Computed values

Q: What does r2SCAN+rVV10 give for monoclinic Mg3BiSb (space group P21/m)?
A: The rate of change of the band gap with pressure is -105 meV/GPa, the calculated dE_g/d ln V is 2.72 eV, the calculated volume deformation potential of the minimum direct band gap is 2.68 eV and the modulus of hydrostatic compression is 25.9 GPa.

Task: estimate the r²SCAN result for monoclinic BaSn(AsO4)2 (space group C2/m).
Answer: rate of change of the band gap with pressure 58.8 meV/GPa, calculated dE_g/d ln V -2.89 eV, calculated volume deformation potential of the minimum direct band gap -2.17 eV and modulus of hydrostatic compression 49.1 GPa

Q: What does r²SCAN give for rhombohedral Ag4MgO6 (space group R-3m)?
A: The rate of change of the band gap with pressure is -22.9 meV/GPa, the calculated dE_g/d ln V is 1.43 eV, the calculated volume deformation potential of the minimum direct band gap is 1.41 eV and the modulus of hydrostatic compression is 62.4 GPa.